Simulation summary

compound; symmetry; method; excess of the least direct gap over the band gap by DD-r2SCANH [eV]
Ba3MgNb2O9; P-3m1; DD-r²SCANH with spin-orbit coupling; 0.22